Calculated properties

r²SCAN run on orthorhombic CaPdH2 (space group Cmcm) finished: magnetic moment = 0.00 μB per formula unit
GGA-PBE run on tetragonal PbHgSiSe4 (space group I-4) finished: magnetic moment = 0.00 μB per formula unit
r2SCAN+rVV10 run on tetragonal NdRuSi3 (space group I4mm) (remark: 4f moments left out) finished: magnetic moment = 0.00 μB per formula unit
r2SCAN+rVV10 run on trigonal YGaCl (space group P-3m1) finished: magnetic moment = 0.00 μB per formula unit
r2SCAN+rVV10 run on Cs3BaSbTe (space group P-6m2) finished: magnetic moment = 0.00 μB per formula unit
r²SCAN run on cubic Mn2CoSb (space group F-43m) finished: magnetic moment = 0.00 μB per formula unit
GGA-PBE run on rhombohedral Yb3As2 (space group R-3) finished: magnetic moment = 0.00 μB per formula unit
r2SCAN+U run on rhombohedral Ra2WMoO6 (space group R-3m) finished: magnetic moment = 2.0 μB per formula unit
r2SCAN+rVV10 run on Na2USe3 (space group C2/m) finished: magnetic moment = 0.00 μB per formula unit
r2SCAN+rVV10 run on trigonal Ba2MnPd2 (space group P-3m1) finished: magnetic moment = 0.00 μB per formula unit
r²SCAN run on rhombohedral PbCd3Ti4O12 (space group R-3) finished: magnetic moment = 0.00 μB per formula unit
GGA-PBEsol run on rhombohedral Ta3CN (space group R3m) finished: magnetic moment = 0.00 μB per formula unit
r²SCAN run on orthorhombic BaSrCu6O8 (space group Immm) (remark: doubtful; another spin order may be lower) finished: magnetic moment = 2.00 μB per formula unit
r2SCAN+rVV10 run on cubic VSCl (space group F-43m) (remark: the magnetic order is undecided) finished: magnetic moment = 0.00 μB per formula unit
r2SCAN+rVV10 run on tetragonal Ba3Sn4Bi (space group I4/mcm) finished: magnetic moment = 0.00 μB per formula unit
r²SCAN run on MnFe2CoNi6 (space group P21/m) (remark: another spin order may be lower) finished: magnetic moment = 15.50 μB per formula unit
r2SCAN+rVV10 run on rhombohedral PtGa2SiS6 (space group R-3m) finished: magnetic moment = 0.00 μB per formula unit
DFT-LDA run on kusachiite (Bi2CuO4) (remark: not the ground state) finished: magnetic moment = 0.84 μB per formula unit
HSEsol run on triclinic GdGa18B5N24 (space group P1) (remark: the magnetic order is undecided) finished: magnetic moment = 7.00 μB per formula unit
r²SCAN run on K3Ca2Ni4Fe2O16 (space group P-3m1) (remark: the magnetic order is undecided) finished: magnetic moment = 6.61 μB per formula unit
r²SCAN run on orthorhombic SrMg2O3 (space group Cmcm) finished: magnetic moment = 0.00 μB per formula unit
GGA-PBEsol run on hexagonal V3P2S (space group P6_3/mmc) finished: magnetic moment = 0.00 μB per formula unit
r²SCAN run on BaPtZn (space group P4/nmm) finished: magnetic moment = 0.00 μB per formula unit
r2SCAN+rVV10 run on tetragonal TaNbS (space group P4/nmm) finished: magnetic moment = 0.00 μB per formula unit